First-principles data

PbPdSi(P2O7)2 (P21/m) by r²SCAN → Si 3p orbital occupancy per atom 1.0, centroid of the occupied Si 3p PDOS (E_VBM = 0) -8.09 eV, P 3p orbital occupancy per atom 1.1, centroid of the occupied P 3p PDOS (E_VBM = 0) -6.59 eV, O 2p orbital occupancy per atom 5.0, centroid of the occupied O 2p PDOS (E_VBM = 0) -4.07 eV
Na3FeF6 (P21/c), neutral H interstitial, 40-atom cell by HISS → calculated energy of the lowest unoccupied state relative to the highest occupied state 1.920 eV, net magnetic moment of the simulation cell (spin only) 19 μ_B, largest atomic spin magnetic moment 4.321 μ_B
ZnSiAsP (Cc), P vacancy, in the growth that favours it most by r2SCAN with HSE06 band edges → E_f(q = +2, EF = E_VBM) 2.12 eV, E_f(q = +1, EF = E_VBM) 1.61 eV, E_f(q = 0, EF = E_VBM) 2.62 eV, E_f(q = -1, EF = E_VBM) 3.54 eV
Ba2MgAsP (Cmc21), at 300 K by r2SCAN+rVV10 → median group velocity of heat-carrying phonons along the direction of lowest thermal conductivity 1.7 km/s, median τph (heat carriers, lowest-κ direction) 25 ps
intermetallic TaCoRuIr (No. 47) by r²SCAN → modulus of the cobalt nuclear quadrupole coupling e²Qq/h 23.4 MHz, highest nuclear quadrupole resonance frequency of cobalt 4.83 MHz, Vzz at the Ru nucleus 4.03 ×10²¹ V/m², modulus of the ruthenium nuclear quadrupole coupling e²Qq/h 44.9 MHz, highest nuclear quadrupole resonance frequency of ruthenium 13.2 MHz
Ni₈PSi₂ (No. 12) by r²SCAN → bare intraband plasma frequency ħω_p 3.78 eV, lowest of the three principal unscreened plasma energies 2.47 eV, lowest plasmon energy 20.26 eV, plasmonic quality factor −ε1/ε2 at 633 nm 0.03, opaque-surface solar absorptance α_sol 43 %, fraction of daylight transmitted by a 10-nm-thick film 25 %
Ba2Pt4SnAs3 (P-4m2) by r²SCAN → Vzz at the Ba nucleus -2.61 ×10²¹ V/m², (Vxx − Vyy)/Vzz at the Ba site 0.45, modulus of the barium nuclear quadrupole coupling e²Qq/h 14.9 MHz, highest nuclear quadrupole resonance frequency of barium 7.69 MHz, Vzz at the Sn nucleus -16.3 ×10²¹ V/m², (Vxx − Vyy)/Vzz at the Sn site 0.00
CeNSb (No. 129) by r²SCAN → Sb 5p orbital occupancy per atom 3.3, occupied Sb 5p band center relative to the Fermi level -2.96 eV, N 2p orbital occupancy per atom 3.7, occupied N 2p band center relative to the Fermi level -3.05 eV
scheelite-type YAsO4 (I41/a), at 600 K by r²SCAN → phonon frequency at which cumulative κ_lat reaches 50% of the total 100 cm⁻¹, phonon frequency at which cumulative κ_lat reaches 90% of the total 241 cm⁻¹
AuAsS2 (P-1) by PBEsol → calculated density 5.997 g/cm3, mean nearest-neighbour distance 2.284 Å, a-axis lattice constant 5.289 Å, unit-cell parameter b 6.100 Å, unit-cell parameter c 6.211 Å, average distance from As to its 4 nearest neighbors 2.438 Å
intermetallic Mo₂Zn₃Ga (No. 194), (213̄0) face by r²SCAN → vacuum work function 4.3 eV
antimony telluride (No. 164), evaluated at temperature T = 300 K by r2SCAN+rVV10 → phonon frequency at which cumulative κ_lat reaches 50% of the total 30 cm⁻¹, phonon frequency at which cumulative κ_lat reaches 90% of the total 100 cm⁻¹
Co₃Ni₂O₁₆Te₃ (No. 8) by r2SCAN+U → energy above the convex hull 160 meV atom⁻¹, calculated density 5.68 g/cm3, ΔEf with SOC -1.010 eV per atom
NbGa2 (I41/amd) by r²SCAN → B0 139 GPa
zinc-blende gallium arsenide, Agᵢ migration, singly positive by RPA+ on HSE06's orbitals → Em (3D) 0.30 eV
Sr6CuRu2O12 (C2/m) by r²SCAN → first-order pressure coefficient of the electronic gap -37.2 meV/GPa, calculated bandgap volume deformation potential αV 4.61 eV, relative change in magnetic moment per unit volumetric strain, (dM/M)/(dV/V) 0.22, bulk modulus under hydrostatic loading 124 GPa